DFT results

* antiperovskite Na₃OCl, O vacancy: DD-RSH-CAM (remark: further charges may be stable) charge-state transition level (+2/+1) referenced to the VBM 3.56 eV, charge-state transition level (+2/+1) under the CBM 2.42 eV, charge-state transition level (+1/0) referenced to the VBM 4.33 eV, charge-state transition level (+1/0) under the CBM 1.65 eV
* Sr₄Ta₃VO₁₂ (space group P4/mnc, tetragonal): r2SCAN cell volume per atom 13 Å³ per atom
* Ba₂MnNbO₆ (space group C2/c, monoclinic), temp. 300 K: r²SCAN+U frequency ω at which the normalized cumulative κL reaches 50% 59 cm⁻¹, frequency ω at which the normalized cumulative κL reaches 90% 207 cm⁻¹
* YBiS₃ (space group Pnma, orthorhombic): r²SCAN+rVV10 cell volume per atom 23 Å³ per atom
* Ca₂TiSnSi₂O₁₀ (space group P-1, triclinic): r²SCAN+rVV10 magnetization M 0.0 μB per atom
* Tl₃SbBr₆ (space group Fm-3m, cubic): revTPSS ΔEf -0.7 eV/atom
* WMo₂AlN₄ (space group P3m1, trigonal): PET-OMAD-S (machine-learned potential) lowest q = 0 optical phonon frequency ν_opt (minus sign if imaginary) 40.46 cm⁻¹
* RaHg₄F₁₂ (space group Im-3m, cubic): r2SCAN radium electric field gradient (Vzz) 0.00 ×10²¹ V/m², fluorine electric field gradient (Vzz) 18.7 ×10²¹ V/m², EFG asymmetry (F) 0.13
* Sr₂RhPdAl₆ (space group R-3m, rhombohedral): r2SCAN ρλ figure of merit along the worst transport axis 30.9 ×10⁻¹⁶ Ω m²
* Ca4AlGa3O10 (space group C2): MACE-MPA-0+D3(BJ) (machine-learned potential) G_VRH 67.89 GPa, isotropic Young's modulus in the Voigt–Reuss–Hill (VRH) scheme 175.0 GPa, highest Γ-point phonon frequency of the simulation cell 726.0 cm⁻¹, mixing energy relative to Ca₂Ga₂O₅ and Ca₂Al₂O₅ in the Ima2 structure -7.267 meV atom⁻¹, polycrystalline Poisson's ratio ν (Hill average) 0.289, longitudinal sound speed in the polycrystalline material 7.300 km s⁻¹
* Ba₂Mn₂P₃H (space group Cmcm, orthorhombic): r2SCAN magnetization M 0.0 μB per atom
* Co(OH)F (cobalt hydroxide fluoride) (space group R3m, rhombohedral): r²SCAN+U+rVV10 fluorine electric field gradient (Vzz) -0.39 ×10²¹ V/m², EFG asymmetry (F) 0.00
* K₂ZnO₂ (space group Ibam, orthorhombic): r2SCAN electron polaron coupling constant α 2.78, e⁻ polaron binding energy 117 meV, electron effective mass including polaronic renormalisation 0.69 m₀, Fröhlich α (holes) 11.2, average ħω_LO 41 meV
* TaNbC (space group P3m1, trigonal): r2SCAN bare conduction-electron plasma energy Ep 3.36 eV, minimum principal-axis bare plasma energy ħω_p,min 3.26 eV, lowest plasmon energy ħω_pl 22.21 eV, solar-weighted absorptance of an optically thick sample 46 %, visible transmittance T_vis at a film thickness of 10 nm 22 %, width of the hyperbolic region 0.00 eV
* ZrTi₂NiPd₃As₄ (space group Pm, monoclinic): r2SCAN magnitude of the Ni quadrupole coupling constant 9.02 MHz, highest Ni NQR frequency 4.77 MHz
* half-Heusler ThRhSb: r²SCAN+rVV10 cell volume per atom 25 Å³ per atom